Calculated properties

Crystal & Symmetry & Method & Remark & Result \\
\hline
YHSe2 & P21/m & HSE06+D3 & - & volume of the unit cell 198.0 Å³; number of atoms in the cell 8; volume per atom 24.75 Å³ \\
monoclinic Ba3 Ca3 Li8 N12 Si4 & No. 12 & r2SCAN+rVV10 & - & volume of the unit cell 1453 Å³; number of formula units Z 4 \\
Ba2CdSe2F2 & P-4m2 & MS0 & - & volume of the unit cell (7 atoms) 176.8 Å³; volume per atom 25.26 Å³ \\
cubic Co1 Ga12 Y4 & No. 229 & revTPSS & - & volume of the unit cell (34 atoms) 603.8 Å³; volume per atom 17.76 Å³ \\
tetragonal Ca1 Na2 O4 & No. 122 & r2SCAN meta-GGA & - & volume of the unit cell (Z = 4) 375.5 Å³; volume per atom 13.41 Å³ \\
hcp Lu & - & r2SCAN meta-GGA & - & volume of the unit cell 57.99 Å³; number of atoms in the cell 2; volume per atom 28.99 Å³ \\
orthorhombic Be1 Hf1 Ni1 & No. 63 & r2SCAN meta-GGA & - & volume of the unit cell 309.8 Å³; number of formula units Z 8 \\
trigonal ordered Ge0.5Si2Sn0.5C2 & No. 156 & GFN1-xTB (tight binding) & - & volume of the unit cell 135.6 Å³; number of atoms in the cell 10; volume per atom 13.56 Å³ \\
cubic Co1 In4 & No. 221 & DFT (PBEsol) & - & volume of the unit cell 118.7 Å³; number of atoms in the cell 5 \\
monoclinic Co1 N4 V1 W1 & No. 10 & r2SCAN meta-GGA & - & volume of the unit cell (Z = 1) 72.94 Å³ \\
beta′-AuZn & - & CHGNet 0.3.0 (machine-learned potential) & - & volume of the unit cell (Z = 1) 32.59 Å³ \\
monoclinic Pt5 Se8 & No. 12 & r2SCAN meta-GGA & - & volume of the unit cell (Z = 2) 569.7 Å³ \\
GdFeO3-type TbVO3 & - & r2SCAN+U & - & volume of the unit cell 225.6 Å³; number of atoms in the cell 20 \\
GeSi7 & P3m1 & GFN1-xTB (tight binding) & - & volume of the unit cell 178.2 Å³; number of formula units Z 1 \\
cubic Cs2 F6 K1 Y1 & No. 225 & r2SCAN0 & - & volume of the unit cell 831.6 Å³; number of formula units Z 4 \\
tetragonal Al1 Ru2 Sc3 & No. 123 & PET-MAD-S 1.6 (machine-learned potential) & - & volume of the unit cell (Z = 1) 104.2 Å³ \\
trigonal Ga2 Mg2 S3 Te2 & No. 164 & r2SCAN+rVV10 & - & volume of the unit cell 215.0 Å³; number of formula units Z 1 \\
tetragonal Cr1 Si2 Zr2 & No. 127 & r2SCAN meta-GGA & - & volume of the unit cell (10 atoms) 171.3 Å³ \\
triclinic C12H4I4Se2S4 & No. 2 & r2SCAN+D3(BJ) & - & volume of the unit cell 459.8 Å³; number of atoms in the cell 26 \\
ZrN & P63/mmc & DFT-LDA & - & volume of the unit cell 46.45 Å³; number of atoms in the cell 4; volume per atom 11.61 Å³ \\
orthorhombic C4H4IN3 & No. 64 & r2SCAN+rVV10 & - & volume of the unit cell 1144 Å³; number of formula units Z 8; volume per atom 11.92 Å³ \\
monoclinic I2 Mo1 O2 & No. 15 & r2SCAN+rVV10 & - & volume of the unit cell (Z = 4) 493.7 Å³ \\
Cs2YSb2 & Immm & r2SCAN meta-GGA & - & volume of the unit cell 1024 Å³; number of atoms in the cell 20 \\
NaY(CN2)2 & C2/m & r2SCAN meta-GGA & - & volume of the unit cell (16 atoms) 227.2 Å³; volume per atom 14.20 Å³ \\
Pd2RhTe2 & P-3m1 & r2SCAN+rVV10 & - & volume of the unit cell 99.00 Å³; number of atoms in the cell 5 \\
orthorhombic Mg2 Pt3 Zn3 & No. 38 & vdW-DF2 & doubtful: this method may have relaxed the cell to another structure than the given one & volume of the unit cell 277.9 Å³; number of formula units Z 2; volume per atom 17.37 Å³ \\
KCo2As2 & I4/mmm & r2SCAN+rVV10 & - & volume of the unit cell (Z = 2) 187.3 Å³; volume per atom 18.73 Å³ \\
Cs4AgI2Cl & P2/m & r2SCAN+rVV10 & - & volume of the unit cell 408.8 Å³; number of atoms in the cell 8 \\
triclinic ordered AgZnAl0.5Ga0.5Se3 & No. 1 & PET-OMAD-S+D3(BJ) (machine-learned potential) & - & volume of the unit cell (12 atoms) 274.0 Å³ \\
La2WMoN6 & Pmm2 & DFT (PBE) & - & volume of the unit cell 139.1 Å³; number of formula units Z 1 \\
Ti2Ga & P63/mmc & PET-OMat-S (machine-learned potential) & - & volume of the unit cell 97.20 Å³; number of atoms in the cell 6 \\
trigonal As2 Cd2 Sr1 & No. 164 & r2SCAN meta-GGA & - & volume of the unit cell 129.3 Å³; number of formula units Z 1 \\